Task: estimate the r²SCAN result for 1111-type SrFeAsF.
Answer: volume of the conventional unit cell 146.9 Å³ and number of formula units Z 2

Task: estimate the PBE+U result for Ba3CaCo2O6 (#8).
Answer: cell volume V 397.9 Å³, number of atoms in the cell 24 and volume per atom 16.58 Å³

Task: estimate the optB86b-vdW result for MgGa2As2Se2S2 (P-3m1).
Answer: unit cell volume 210.3 Å³, number of formula units Z 1 and volume per atom 23.37 Å³

Task: estimate the r²SCAN result for Ti4Co3 (P63/m).
Answer: conventional cell volume (14 atoms) 190.2 Å³ and volume per atom 13.58 Å³

Q: What does r²SCAN give for α-Fe?
A: The unit-cell volume is 23.54 Å³ and the number of atoms in the cell is 2.

Task: estimate the PBEsol result for TiMn2Mg (#123) (remark: doubtful).
Answer: unit-cell volume 55.79 Å³ and number of atoms in the cell 4

Task: estimate the r²SCAN result for LaScNi2P2 (#164).
Answer: unit cell volume 100.4 Å³, number of formula units Z 1 and volume per atom 16.73 Å³

Task: estimate the PBEsol result for V2FeS4 (#6).
Answer: volume of the conventional unit cell (14 atoms) 216.0 Å³

Task: estimate the r²SCAN result for CuGeBO4 (I-4).
Answer: cell volume 148.7 Å³ and number of formula units Z 2

Q: What does PET-MAD-S 1.6 (machine-learned potential) give for Ga4Sb3As (#215)?
A: The unit-cell volume is 218.5 Å³ and the number of atoms in the cell is 8.

Q: What does MACE-MPA-0 (machine-learned potential) give for LaNbO4 (#13)?
A: The unit cell volume (Z = 2) is 169.6 Å³.

Q: What does rev-vdW-DF2 give for As2Se5 (#12)?
A: The unit-cell volume (14 atoms) is 352.6 Å³.

Q: What does MEAM (force field) give for Pd13Ni2 (P-1)?
A: The cell volume is 214.9 Å³, the number of atoms in the cell is 15 and the volume per atom is 14.33 Å³.

Q: What does r2SCAN+D3(BJ) give for PdPS (Pbcn)?
A: The conventional cell volume is 431.7 Å³, the number of formula units Z is 8 and the volume per atom is 17.99 Å³.

Q: What does r2SCAN+rVV10 give for MoGa31Sn7Sb16AsTe8 (#8)?
A: The unit cell volume (128 atoms) is 3692 Å³ and the volume per atom is 28.84 Å³.

Q: What does r²SCAN give for LuAuIn (#216)?
A: The volume of the unit cell is 293.3 Å³ and the number of formula units Z is 4.